Computed values

amorphous Ti70Zr22Cu8 was studied in r2SCAN (remark: a learned potential made the glass), where its Kubo–Greenwood electrical resistivity at 300 K equals 187 μΩ·cm.
non-crystalline Mo31W19Si10B40 was studied in r2SCAN (remark: a learned potential made the glass), where its Kubo–Greenwood electrical resistivity at 300 K equals 179 μΩ·cm.